Formula	Space group	Method	Remark	Result
Sc3AsSe6	P63/mcm	r²SCAN+rVV10	-	cell volume 492.4 Å³; number of atoms in the cell 20
KRb2Pb2Cl8	P-1	DFT (PBEsol)	-	cell volume (13 atoms) 530.7 Å³
MgZn3S2Te2	Amm2	PBEsol+D3(BJ)	-	cell volume (16 atoms) 375.7 Å³; volume per atom 23.48 Å³
YPtGe	Imm2	DFT (r2SCAN)	-	cell volume (Z = 12) 698.4 Å³
Li9Bi2Sb	Immm	PET-OMAD-S+D3(BJ) (machine-learned potential)	-	cell volume 393.7 Å³; number of formula units Z 2
Ba5Sb2P2	Cc	DFT (PBEsol)	-	cell volume (Z = 4) 1269 Å³
CsCl-type TiRe	-	DFT (LDA)	-	cell volume 28.62 Å³; number of formula units Z 1
Pb3In2O5Se	P4/mmm	hybrid DFT (HSE06)	-	cell volume (11 atoms) 189.5 Å³
Ti2TaMoS8	Pmm2	r²SCAN+rVV10	-	cell volume 230.0 Å³; number of atoms in the cell 12; volume per atom 19.16 Å³
Cs2Cu2CrTe4	C2/m	DFT (r2SCAN)	-	cell volume (Z = 2) 549.9 Å³
double perovskite Ba2LuTaO6	-	HISS+SOC	-	cell volume 583.2 Å³; number of formula units Z 4
CuPS	Pna21	DFT (r2SCAN)	-	cell volume (24 atoms) 411.4 Å³
Al5P2AsSb2	Imm2	MACE-MPA-0+D3(BJ) (machine-learned potential)	-	cell volume 473.9 Å³; number of atoms in the cell 20
SrZrO3	Amm2	rigid-ion Morse (force field)	doubtful	cell volume 143.8 Å³; number of atoms in the cell 10; volume per atom 14.38 Å³
HfSn2GeO8	Pmmm	PET-MAD-S 1.6 (machine-learned potential)	-	cell volume (Z = 1) 139.0 Å³
anti-K2NiF4-type Ca4Sb2O	-	r²SCAN+rVV10	-	cell volume (14 atoms) 353.2 Å³
Ba2Sc2O5	P4/mmm	MACE-MPA-0 (machine-learned potential)	-	cell volume 146.2 Å³; number of atoms in the cell 9; volume per atom 16.25 Å³
U2OsGa3	P63/mmc	DFT (r2SCAN)	-	cell volume 223.8 Å³; number of formula units Z 2
CuFeO(OH)2F	P1	r²SCAN+U+rVV10	-	cell volume (8 atoms) 68.24 Å³
Y4PdAg	F-43m	DFT (r2SCAN)	-	cell volume 2504 Å³; number of atoms in the cell 96; volume per atom 26.08 Å³
CaTi2O5	Pmmn	GFN1-xTB (tight binding)	doubtful: it relaxed to a cell whose proportions differ from the given one's by over 8%	cell volume (Z = 2) 157.9 Å³
Sc2AlGaO6	R3	DFT (PBEsol)	-	cell volume (hexagonal axes) 306.0 Å³; number of formula units Z 3
Ba5Sr4Ca3	P-1	DFT (r2SCAN)	-	cell volume 688.8 Å³; number of formula units Z 1
AuCdIn	F-43m	DFT (r2SCAN)	-	cell volume (Z = 4) 277.6 Å³